With r2SCAN+SOC, we obtain for La4FeSn [Immm] a magnetocrystalline anisotropy coefficient of 0.20 MJ/m³, a magnetocrystalline anisotropy (MCA) of 0.23 meV per magnetic atom and a magnetization due to electron spin of 0.10 T. Calculations on Zr4FeRh [#124] with r2SCAN+SOC yield a magnetocrystalline anisotropy coefficient of -0.29 MJ/m³ and a magnetocrystalline anisotropy (MCA) of -0.21 meV per magnetic atom. With r2SCAN+SOC, we obtain for Ca4MnTa3N8 [R-3m] a magnetocrystalline anisotropy coefficient of -0.22 MJ/m³, a magnetocrystalline anisotropy (MCA) of -0.27 meV per magnetic atom and a magnetization due to electron spin of 0.28 T. With r2SCAN+SOC, we obtain for MnNi2ZnN [#123] a magnetocrystalline anisotropy coefficient of -3.25 MJ/m³ and a magnetocrystalline anisotropy (MCA) of -1.1 meV per magnetic atom. Calculations on Fe2Pt3Ag [#123] with r2SCAN+SOC yield a magnetocrystalline anisotropy coefficient of 3.24 MJ/m³, a magnetocrystalline anisotropy (MCA) of 0.89 meV per magnetic atom, an anisotropy field of 8.2 T, a magnetic hardness parameter κ of 2.04, an upper limit of the energy product of 195 kJ/m³ and a magnetization due to electron spin of 0.99 T. With r2SCAN+SOC, we obtain for vanadium(IV) telluride (VTe2) [#187] a magnetocrystalline anisotropy coefficient of -2.27 MJ/m³ and a magnetocrystalline anisotropy (MCA) of -1.1 meV per magnetic atom. With r2SCAN+SOC, we obtain for Ba2BiRuO6 [#225] a magnetocrystalline anisotropy coefficient of 0.23 MJ/m³ and a magnetocrystalline anisotropy (MCA) of 0.22 meV per magnetic atom. Calculations on Fe3Pd12Ag [P4/mmm] with r2SCAN+SOC yield a magnetocrystalline anisotropy coefficient of -0.22 MJ/m³, a magnetocrystalline anisotropy (MCA) of -0.11 meV per magnetic atom and a magnetization due to electron spin of 0.70 T. Calculations on Co2ZnGa [#139] with r2SCAN+SOC yield a magnetocrystalline anisotropy coefficient of 2.75 MJ/m³ and a magnetocrystalline anisotropy (MCA) of 0.40 meV per magnetic atom. Calculations on Mn2Ir6B [#225] with r2SCAN+SOC yield a magnetocrystalline anisotropy coefficient of -18.5 MJ/m³ and a magnetocrystalline anisotropy (MCA) of -7.1 meV per magnetic atom. Calculations on In2Cr2TiS6 [#12] with r2SCAN+SOC yield a magnetocrystalline anisotropy coefficient of 0.035 MJ/m³ and a magnetocrystalline anisotropy (MCA) of 0.025 meV per magnetic atom. Calculations on TiMnPd2 [I4/mmm] with r2SCAN+SOC yield a magnetocrystalline anisotropy coefficient of -0.70 MJ/m³ and a magnetocrystalline anisotropy (MCA) of -0.26 meV per magnetic atom. Calculations on Sc2Co2Al [#65] with r2SCAN+SOC yield a magnetocrystalline anisotropy coefficient of 0.031 MJ/m³, a magnetocrystalline anisotropy (MCA) of 0.0080 meV per magnetic atom and a magnetization due to electron spin of 0.24 T. Calculations on SrRh2Cu4 [I4/mmm] with r2SCAN+SOC yield a magnetocrystalline anisotropy coefficient of -4.55 MJ/m³, a magnetocrystalline anisotropy (MCA) of -1.5 meV per magnetic atom and a magnetization due to electron spin of 0.13 T. Calculations on Pd14AgZn [#38] with r2SCAN+SOC yield a magnetocrystalline anisotropy coefficient of 0.15 MJ/m³, a magnetocrystalline anisotropy (MCA) of 0.016 meV per magnetic atom and a magnetization due to electron spin of 0.21 T. Calculations on AgMnV2O7 [C2] with r2SCAN+SOC yield a magnetocrystalline anisotropy coefficient of 0.75 MJ/m³, a magnetocrystalline anisotropy (MCA) of 0.67 meV per magnetic atom, an anisotropy field of 5.8 T, a magnetic hardness parameter κ of 2.99, an upper limit of the energy product of 21 kJ/m³ and a magnetization due to electron spin of 0.33 T.